Computed values

We ran r2SCAN+rVV10 on KF2 (I4/mmm) and found that its unit cell volume is 201.4 Å³ and its number of formula units Z is 4.
We ran PET-OMat-S (machine-learned potential) on ordered Mg₀.₃₇₅Zn₀.₆₂₅S₀.₁₂₅Se₀.₈₇₅ (Pm) and found that its unit cell volume (16 atoms) is 390.1 Å³ and its volume per atom is 24.38 Å³.
We ran DFT-PBE on NdVGe3 (P63/mmc) and found that its volume of the conventional unit cell (Z = 2) is 191.4 Å³.
When Bi2CrGeO8 (P21/m) is calculated with DFT-r2SCAN, the cell volume is 360.5 Å³ and the number of atoms in the cell is 24.